Calculated properties

With GGA-PBE, we obtain for Fe₁₂As₅ in R32, No. 155 a unit cell volume (hexagonal axes, Z = 3) of 636.5 Å³ and a volume per atom of 12.48 Å³.
Calculations on L10 FePt with SevenNet-0 (machine-learned potential) yield a unit cell volume (2 atoms) of 28.10 Å³.
With HSE06+D3, we obtain for half-Heusler DyNiSb a unit cell volume of 237.4 Å³, a number of atoms in the cell of 12 and a volume per atom of 19.78 Å³.
With r2SCAN meta-GGA, we obtain for Ag₂CuSbTe₄ in I4̄, No. 82 a unit cell volume of 500.8 Å³ and a number of formula units Z of 2.
With GFN1-xTB (tight binding), we obtain for Ag₅FCl₄ in I4/mmm, No. 139 a unit cell volume (20 atoms) of 438.9 Å³.
Calculations on TbLuBr₃ in C2/m, No. 12 with r²SCAN+rVV10 yield a unit cell volume (Z = 4) of 569.6 Å³ and a volume per atom of 28.48 Å³.
Calculations on PbSbO₂Br in I4mm, No. 107 with RPBE yield a unit cell volume (10 atoms) of 222.0 Å³.
Calculations on Pt₂InTe₃ in P3̄m1, No. 164 with r²SCAN+rVV10 yield a unit cell volume of 297.6 Å³ and a number of atoms in the cell of 12.
With r²SCAN+U, we obtain for NiCoO2 in Pnnm a unit cell volume of 75.92 Å³ and a number of atoms in the cell of 8.
Calculations on NaGaH₂ in Cmcm, No. 63 with GGA-PBEsol yield a unit cell volume of 225.5 Å³ and a number of formula units Z of 4.
With r2SCAN meta-GGA, we obtain for La₂Co₄InGa₃ in P4̄m2, No. 115 a unit cell volume of 177.1 Å³ and a number of formula units Z of 1.
With GGA-PBEsol, we obtain for Co₂AgPd₂Si₅ in P4mm, No. 99 a unit cell volume of 130.0 Å³ and a number of atoms in the cell of 10.
Calculations on BeHgS₂ in R3m, No. 160 with revPBE+D3(BJ) yield a unit cell volume (hexagonal axes) of 225.0 Å³ and a number of atoms in the cell of 12.
Calculations on CeAuSn in P63mc with PET-OMat-S (machine-learned potential) yield a unit cell volume of 153.6 Å³, a number of formula units Z of 2 and a volume per atom of 25.60 Å³.
Calculations on RuFe in Pm3̄m, No. 221 with SevenNet-0 (machine-learned potential) yield a unit cell volume of 26.19 Å³ and a number of formula units Z of 1.
Calculations on PbZrO₃ in I4/m, No. 87 with GGA-PBE yield a unit cell volume of 718.8 Å³ and a number of atoms in the cell of 40.